First-principles data

- tetragonal Ba2FeCrO8 (barium iron chromium oxide) (space group I-4): r2SCAN+U cell volume V 373.4 Å³, number of atoms in the cell 24
- trigonal CdZnS2 (cadmium zinc sulfide) (space group P3m1): WC cell volume 87.36 Å³, number of formula units Z 1
- Al2B4As3P3 (space group Cm): DFT-PBEsol (remark: doubtful: it relaxed to a cell whose proportions differ from the given one's by over 8%) unit-cell volume 366.0 Å³, number of atoms in the cell 24
- monoclinic Sc2Co3CuAu3 intermetallic (space group Cm): DFT-PBEsol unit cell volume (18 atoms) 263.9 Å³
- tetragonal ordered Mg0.75Zn0.25O (space group P4/mmm): SevenNet-l3i5+D3(BJ) (machine-learned potential) unit cell volume 75.88 Å³, number of atoms in the cell 8
- orthorhombic NbWO4 (niobium tungsten oxide) (space group Cmmm): DFT-PBE volume of the unit cell (12 atoms) 139.8 Å³
- cubic La3HgO (lanthanum mercury oxide) (space group Pm-3m): DFT-PBEsol unit cell volume 123.8 Å³, number of atoms in the cell 5
- tetragonal ScTiN2 (scandium titanium nitride) (space group P4/mmm): DFT-r2SCAN cell volume (4 atoms) 41.63 Å³, volume per atom 10.41 Å³
- Ta5Ag3 (space group C2/m): EAM (force field) cell volume V (Z = 2) 291.9 Å³
- hexagonal La5ZnPb3 intermetallic (space group P6_3/mcm): DFT-HSE06 unit-cell volume (Z = 2) 582.5 Å³, volume per atom 32.36 Å³
- rhombohedral ZnBi2Te (zinc bismuth telluride) (space group R3m): PET-OMAD-S+D3(BJ) (machine-learned potential) cell volume V (hexagonal axes, Z = 3) 370.7 Å³
- cubic SnO2 (tin oxide) (space group Fd-3m): DFT-r2SCAN volume of the conventional unit cell 687.7 Å³, number of formula units Z 8